* CrF3K [P3121]: r2SCAN+U net spin moment 0.80 μ_B/atom
* filled skutterudite CeFe4P12: r2SCAN net spin moment 0.00 μ_B/atom
* BiLaRh [F-43m]: r2SCAN (remark: the magnetic order is undecided) net spin moment 0.12 μ_B/atom
* Au2O4ScY [P2/m]: r2SCAN+rVV10 net spin moment 0.00 μ_B/atom
* B4LaOs4 [P42/n]: PBE net spin moment 0.00 μ_B/atom
* As4Ba3Pt2Zn2 [P-3m1]: r2SCAN+rVV10 net spin moment 0.00 μ_B/atom
* Cs2GeI4 [Fmm2]: r2SCAN+rVV10 net spin moment 0.00 μ_B/atom
* K3NaO8Ru2 [P-3m1]: r2SCAN net spin moment 0.00 μ_B/atom